Compound  Symmetry  Case  Theory  Remark  Result  experiment
AsRhS  Pmn2_1, No. 31  -  HSE06  -  calculated least direct gap 1.79 eV; calculated band gap with spin-orbit coupling 0.77 eV  AsRhS (phase not stated): band gap = 1.2 eV
Gd2O7Si2  P2_1/c, No. 14  (10-1) surface plane, top layer O, then O, O and O, from the bulk band edges  HSE06  -  surface ionization energy 8.5 eV  -
Ca2InZn  P4/mmm, No. 123  -  r2SCAN  -  interband ε2 (0.5 eV) 160; interband ε2 (0.75 eV) 44; interband ε2 (1 eV) 15; interband ε2 (1.25 eV) 9.6; interband ε2 (1.5 eV) 12; interband ε2 (2 eV) 11  -
Ca2ClO4V  Pbcm, No. 57  substitutional nitrogen impurity at the oxygen site, site 8e at 0.46 0.23 0.62  HSE06  further charges may be stable  transition level above valence band (+3/+2) 0.57 eV; transition level below conduction band (+3/+2) 4.36 eV; transition level above valence band (+2/+1) 0.86 eV; transition level below conduction band (+2/+1) 4.07 eV; transition level above valence band (+1/-1) 1.89 eV; transition level below conduction band (+1/-1) 3.04 eV  -
CuGa5Se8  P-42m, No. 111  -  r2SCAN  -  hole mass (in the ab plane) 0.93 m_e; hole mass (along c) 16 m_e  -
monoclinic O2Zr  P2_1/c, No. 14  substitutional gallium impurity at the zirconium site paired with a substitutional lanthanum impurity at the zirconium site  HSE06  the host may rearrange around Ga_Zr–La_Zr(+1); a lower state of Ga_Zr–La_Zr(+1) may be missing; the host may rearrange around Ga_Zr(+2); the host may rearrange around La_Zr(+2)  binding energy (positive if they attract) (Fermi level at the host's own trapped hole's level) 1.54 eV  -
O4PbSr2  Pbam, No. 55  -  r2SCAN  -  electron density of states mass 0.40 m_e; effective density of conduction states at 300 K 6.5e+18 per cm³; distance to the next conduction band 1.02 eV; hole mass 3.6 m_e; hole density of states mass 4.7 m_e; effective density of valence states at 300 K 2.5e+20 per cm³  -
Mn8MoZr3  P1, No. 1  -  r2SCAN  -  log moment slope with log volume 1.33; hydrostatic bulk modulus 89.0 GPa  -
amorphous Se-S-P (27 at.% S and 11 at.% P, balance Se)  -  -  r2SCAN+rVV10  a learned potential made the glass; this method failed its lab check; its conductivities tend to be low  Allen-Feldman thermal conductivity at 300 K 0.126 W/(m K); thermal diffusivity at 300 K 0.0989 mm²/s  -
Al3CoF4O4  Pmm2, No. 25  -  r2SCAN+U+rVV10  -  calculated least direct gap 2.88 eV  -
AmBr6NaRb2  Fm-3m, No. 225  -  r2SCAN+rVV10  -  site moments (Am) 5.82 μB  -
hexagonal F6MnRb2  -  -  r2SCAN+U  -  highest phonon frequency 667 cm-1; mean phonon frequency 261 cm-1; Debye temperature of the mean phonon frequency 501 K; widest phonon gap 154 cm-1; zero point energy 48.6 meV/atom; isochoric specific heat at 298 K 0.557 J/(g K)  -
D022 MoNi3  -  (100) surface plane, 5.3 Å film  PBEsol  -  surface energy 3.0 J/m2  -
MoO6U  P2_1/c, No. 14  temperature: 300  Boltzmann equation in PET-OMat, on a structure that the potential relaxed and DFT didn't  -  mean lattice thermal conductivity at 300 K by the Boltzmann equation in a learned potential 0.87 W/(m K); lattice thermal conductivity in its best direction at 300 K by the Boltzmann equation in a learned potential 1.15 W/(m K); lattice thermal conductivity in its worst direction at 300 K by the Boltzmann equation in a learned potential 0.571 W/(m K); ratio of the best direction's lattice thermal conductivity to the worst's at 300 K by the Boltzmann equation in a learned potential 2.02; mean lattice thermal conductivity with one isotope of each element at 300 K by the Boltzmann equation in a learned potential 0.87 W/(m K); mean width of the phonons, as a share of their frequency, at 300 K by the Boltzmann equation in a learned potential 5.18 %  -
Br2CdI2Pb  C2/m, No. 12  -  DD-PBE0  -  calculated band gap 3.7 eV  -
BiCu3In2  Amm2, No. 38  at 5 GPa  r2SCAN  -  lattice constant a 4.151 Å; lattice constant b 4.158 Å; lattice constant c 12.71 Å; density 9.524 g/cm³; mean distance to the nearest neighbour 2.622 Å; shortest distance from Bi to its first shell of neighbours 2.822 Å  -